optB88-vdW gives SmRh2 [Fd-3m] a unit-cell volume of 438.2 Å³ and a number of atoms in the cell of 24.

r²SCAN+rVV10 gives Pt2AsP3 [R-3] a unit-cell volume (hexagonal axes) of 580.7 Å³ and a number of formula units Z of 6.

r2SCAN predicts that δ-vanadium nitride has a unit-cell volume (8 atoms) of 69.21 Å³.

r²SCAN+rVV10 predicts that triclinic Mg3GeSb4(BF4)4F18 [P1] has a unit-cell volume of 589.7 Å³ and a number of formula units Z of 1.

r²SCAN+U gives tetragonal MnRh2O6 [P42/mnm] a unit-cell volume (18 atoms) of 180.7 Å³.

PBEsol gives Na2In2Se3Te [C2] a unit-cell volume of 505.0 Å³, a number of formula units Z of 2 and a volume per atom of 31.56 Å³.

HSEsol gives Ag4MgSnTe4 [P4mm] a unit-cell volume (Z = 1) of 264.0 Å³.

PBEsol gives Sc4Mn2Fe2Si3Ge [Pm] a unit-cell volume of 177.8 Å³ and a number of formula units Z of 1.

MACE-MPA-0 (machine-learned potential) predicts that rhombohedral Sn4GeS5 [R-3m] has a unit-cell volume (hexagonal axes) of 722.6 Å³ and a number of formula units Z of 3.

LDA predicts that claudetite (arsenic(III) oxide) has a unit-cell volume of 299.8 Å³ and a number of atoms in the cell of 20.

PBE gives K2NaNb3O9 [P3m1] a unit-cell volume of 197.2 Å³, a number of atoms in the cell of 15 and a volume per atom of 13.14 Å³.

PBE predicts that cubic Li2RhAl [F-43m] has a unit-cell volume of 215.7 Å³ and a number of atoms in the cell of 16.

HSE06 predicts that rhombohedral WPd4 [R-3m] has a unit-cell volume (hexagonal axes) of 225.4 Å³ and a number of atoms in the cell of 15.

PET-MAD-S 1.6 (machine-learned potential) gives trigonal GaAlN2 [P3m1] a unit-cell volume of 87.21 Å³, a number of atoms in the cell of 8 and a volume per atom of 10.90 Å³.

optB86b-vdW gives CaIrZn [Imma] a unit-cell volume of 214.3 Å³ and a number of formula units Z of 4.

r²SCAN+D3(BJ) predicts that rhombohedral zinc metasilicate [R3m] has a unit-cell volume (hexagonal axes) of 153.2 Å³ and a number of formula units Z of 3.

r2SCAN predicts that orthorhombic Sc7Ir2S2 [Imm2] has a unit-cell volume of 425.7 Å³ and a number of formula units Z of 2.

PBEsol gives tetragonal CuTi4Al5 [P4/mmm] a unit-cell volume (Z = 1) of 151.9 Å³.

PBEsol predicts that Cd2ZnTe3 [P3m1] has a unit-cell volume of 385.0 Å³ and a number of formula units Z of 2.

HSE06+D3 gives hexagonal boron monoselenide [P63/mmc] a unit-cell volume (Z = 4) of 123.5 Å³.

PET-OMat-S (machine-learned potential) gives rhombohedral Sc2TeS [R3m] a unit-cell volume (hexagonal axes) of 255.5 Å³ and a number of formula units Z of 3.

PBEsol gives Ga3Ni2 [P-3m1] a unit-cell volume (Z = 1) of 67.47 Å³.

rev-vdW-DF2 predicts that tetragonal OsAl2 [I4/mmm] has a unit-cell volume of 83.70 Å³, a number of formula units Z of 2 and a volume per atom of 13.95 Å³.

PBEsol predicts that monoclinic CoAgTe4 [P2/m] has a unit-cell volume (6 atoms) of 143.7 Å³ and a volume per atom of 23.95 Å³.